Calculated properties

At the DFT (r2SCAN) level, quartz-type BAsO4 (P3121) shows a phonon entropy S_ph(50 K) of 3.6 J/(mol K), a phonon entropy S_ph(100 K) of 16.8 J/(mol K), a phonon entropy S_ph(200 K) of 49.2 J/(mol K), a phonon entropy S_ph(298 K) of 79.2 J/(mol K), a phonon entropy S_ph(600 K) of 155.4 J/(mol K) and a phonon entropy S_ph(1000 K) of 223.8 J/(mol K). At the DFT (r2SCAN) level, Nb15W (Cmmm) shows a convex hull distance ΔE_hull of 5 meV atom⁻¹, a cohesive energy per atom of 6.53 eV atom⁻¹, a density of states at the Fermi level of 1.29 per eV per atom, a γ_band of 48.5 mJ/(mol K²), a theoretical density of 9.17 g/cm3 and a formation energy with SOC of 0.000 eV atom⁻¹. According to DFT (r2SCAN), YCuS2 (P2/m) has a phonon entropy S_ph(50 K) of 12.4 J/(mol K), a phonon entropy S_ph(100 K) of 40.4 J/(mol K), a phonon entropy S_ph(200 K) of 90.4 J/(mol K), a phonon entropy S_ph(298 K) of 125.6 J/(mol K), a phonon entropy S_ph(600 K) of 192.4 J/(mol K) and a phonon entropy S_ph(1000 K) of 242.8 J/(mol K). According to DFT (r2SCAN), Ba2RhOF6 (Cc) has a phonon entropy S_ph(50 K) of 27 J/(mol K), a phonon entropy S_ph(100 K) of 86 J/(mol K), a phonon entropy S_ph(200 K) of 194 J/(mol K), a phonon entropy S_ph(298 K) of 274 J/(mol K), a phonon entropy S_ph(600 K) of 434 J/(mol K) and a phonon entropy S_ph(1000 K) of 558 J/(mol K).